[r²SCAN] SrNiPd2In4 (No. 166): average volume of strontium atoms by Bader partitioning = 22.0 Å^3, average volume of nickel atoms by Bader partitioning = 14.3 Å^3, average volume of palladium atoms by Bader partitioning = 22.6 Å^3, average volume of indium atoms by Bader partitioning = 23.2 Å^3
[r2SCAN+U] Li5Ni3Co2O10 (No. 2): average volume of lithium atoms by Bader partitioning = 2.8 Å^3, average volume of nickel atoms by Bader partitioning = 8.0 Å^3, average volume of cobalt atoms by Bader partitioning = 6.6 Å^3, average volume of oxygen atoms by Bader partitioning = 11.5 Å^3
[r²SCAN] VWRhIr (No. 119): average volume of vanadium atoms by Bader partitioning = 9.2 Å^3, average volume of tungsten atoms by Bader partitioning = 14.1 Å^3, average volume of rhodium atoms by Bader partitioning = 15.3 Å^3, average volume of iridium atoms by Bader partitioning = 18.0 Å^3
[r²SCAN] Ti8VSn2 (No. 71): average volume of titanium atoms by Bader partitioning = 14.6 Å^3, average volume of vanadium atoms by Bader partitioning = 20.0 Å^3, average volume of tin atoms by Bader partitioning = 29.7 Å^3
[r²SCAN] Pd3Ag2Au3 (No. 71): average volume of palladium atoms by Bader partitioning = 15.6 Å^3, average volume of silver atoms by Bader partitioning = 15.4 Å^3, average volume of gold atoms by Bader partitioning = 17.8 Å^3
[r²SCAN] CsNaPbO3 (No. 63): average volume of cesium atoms by Bader partitioning = 33.6 Å^3, average volume of sodium atoms by Bader partitioning = 8.7 Å^3, average volume of lead atoms by Bader partitioning = 16.0 Å^3, average volume of oxygen atoms by Bader partitioning = 17.4 Å^3
[r²SCAN] EuNiGe3 (I4mm): average volume of europium atoms by Bader partitioning = 18.9 Å^3, average volume of nickel atoms by Bader partitioning = 14.7 Å^3, average volume of germanium atoms by Bader partitioning = 19.4 Å^3
[r²SCAN] Ti2Rh3Al (No. 164): average volume of titanium atoms by Bader partitioning = 9.3 Å^3, average volume of rhodium atoms by Bader partitioning = 20.3 Å^3, average volume of aluminum atoms by Bader partitioning = 6.0 Å^3
[r²SCAN] BaSr2Ge3O9 (P-1): average volume of barium atoms by Bader partitioning = 25.5 Å^3, average volume of strontium atoms by Bader partitioning = 16.9 Å^3, average volume of germanium atoms by Bader partitioning = 8.1 Å^3, average volume of oxygen atoms by Bader partitioning = 16.5 Å^3
[r2SCAN+U] Fr2NaPuCl6 (No. 225): average volume of francium atoms by Bader partitioning = 44.4 Å^3, average volume of sodium atoms by Bader partitioning = 9.0 Å^3, average volume of plutonium atoms by Bader partitioning = 20.0 Å^3, average volume of chlorine atoms by Bader partitioning = 35.1 Å^3
[r²SCAN] CaPtSi (P213): average volume of calcium atoms by Bader partitioning = 14.5 Å^3, average volume of platinum atoms by Bader partitioning = 33.5 Å^3, average volume of silicon atoms by Bader partitioning = 15.9 Å^3
[r²SCAN] V3MoMn2 (P4/mmm): average volume of vanadium atoms by Bader partitioning = 11.4 Å^3, average volume of molybdenum atoms by Bader partitioning = 17.9 Å^3, average volume of manganese atoms by Bader partitioning = 15.0 Å^3